SnSrSe2 (P4/mmm)
functional: r2SCAN+rVV10
elastic stiffness constant C11: 90.5 GPa
elastic stiffness constant C12: 47.4 GPa
elastic stiffness constant C13: 14.4 GPa
elastic stiffness constant C33: 124 GPa
elastic stiffness constant C44: 14.7 GPa
elastic stiffness constant C66: 55.9 GPa

Eu2ZnAl7 (P4mm)
functional: r²SCAN
(ρλ)_max (worst transport axis): 61.2 ×10⁻¹⁶ Ω m²
current spin polarization: -17 %